Calculations on CaGd4ON4 (space group I4/m) with DFT (r2SCAN) yield an electron occupation of the 5d subshell per gadolinium atom of 1.4, a mean energy of the filled gadolinium 5d states measured from the valence band edge of -2.35 eV, an electron occupation of the 4f subshell per gadolinium atom of 7.1, a mean energy of the filled gadolinium 4f states measured from the valence band edge of -3.75 eV, an electron occupation of the 2p subshell per oxygen atom of 5.0 and a mean energy of the filled oxygen 2p states measured from the valence band edge of -3.87 eV.